Computed values

Ba1 Fr1 P1 [P4/nmm] by r2SCAN+rVV10 => unit cell volume 254.3 Å³, number of formula units Z 2
Sr2MgAu2 [Immm] by r2SCAN meta-GGA => unit cell volume (Z = 2) 278.0 Å³
Ba1 Co1 Ga6 [P4/mmm] by DFT (PBEsol) => unit cell volume (8 atoms) 149.1 Å³, volume per atom 18.64 Å³
As4 Hf2 Ni1 Pd3 Zr1 [Cm] by r2SCAN meta-GGA => unit cell volume 426.1 Å³, number of atoms in the cell 22, volume per atom 19.37 Å³
Cr2MoO6 [P42/mnm] by r2SCAN+rVV10 => unit cell volume 183.2 Å³, number of formula units Z 2, volume per atom 10.18 Å³
IrSn2 [I4/mcm] by HSE06 hybrid DFT => unit cell volume 234.9 Å³, number of atoms in the cell 12
Ba2 O6 Pb2 Zr1 [R-3] by r2SCAN meta-GGA => unit cell volume (hexagonal axes, 33 atoms) 705.2 Å³
Li1 N2 O6 Rb1 [P2_12_12_1] by r2SCAN meta-GGA => unit cell volume 566.4 Å³, number of formula units Z 4